DFT results

At the DFT-HSE06 level, interstitial O in amorphous Zr2Al2O7 (mean over sites, Fermi level at the valence band's top, against O2 molecules) (remark: this method failed its lab check; a learned potential made the glass) shows a formation energy (charge +1) of -0.20 eV, a formation energy (charge 0) of 0.61 eV, a formation energy (charge -1) of 2.93 eV and a formation energy (charge -2) of 4.72 eV.
At the DFT-r2SCAN level, the point defect Pt_Si in amorphous O-Si (33.3 at.% Si, balance O) (site-averaged, E_F at VBM, μ from fcc Pt and elemental Si) (remark: the same calculation in HSE06 failed its lab check; a learned potential made the glass) shows a formation energy (charge +1) of 9.51 eV, a formation energy (charge 0) of 10.11 eV, a formation energy (charge -1) of 12.91 eV and a formation energy (charge -2) of 17.38 eV.
According to DFT-HSE06, the point defect O_i in amorphous O-Ga (40 at.% Ga, balance O) (mean across sites, Fermi energy at the valence band edge, with molecular O2 as the reference state) (remark: this method failed its lab check; a learned potential made the glass) has a formation energy (charge +1) of -0.47 eV, a formation energy (charge 0) of 1.04 eV, a formation energy (charge -1) of 3.65 eV and a formation energy (charge -2) of 5.58 eV.